Calculated properties

Formula & Space group & Method & Valence spin splitting [meV] & Valence spin splitting coefficient α [eV Å] & Conduction spin splitting [meV] & Conduction spin splitting coefficient α [eV Å] \\
\hline
calcium silicon nitride & Cmce & r2SCAN with spin–orbit coupling & 0.00 & 0.00 & 0.00 & 0.00 \\